Crystal & Space group & System & Theory & Lowest zone-centre optic mode frequency (negative when imaginary) [cm^-1] \\
\hline
cubic intermetallic LiVCoAl & F-43m, no. 216 & +2.4% isotropic strain within the (001) plane & PET-OMat-S (machine-learned potential) & 209.9 \\